Computed values

## SnSO4 (Pnma)
r2SCAN+rVV10 results
formation energy from the elements: -1.52 eV atom⁻¹
experiment: formation enthalpy -887 kJ/mol

## a-Si-La-Al-O-N (cation ratio Si:La:Al = 82:12:6, N/(N+O) = 0.48)
r2SCAN+rVV10 results
remark: a learned potential made the glass; this method failed its lab check; its conductivities tend to be low
κ_AF at 100 K: 0.383 W/m·K
κ_AF at 150 K: 0.591 W/m·K
κ_AF at 200 K: 0.748 W/m·K
κ_AF at 250 K: 0.864 W/m·K
κ_AF at 400 K: 1.07 W/m·K
κ_AF at 500 K: 1.15 W/m·K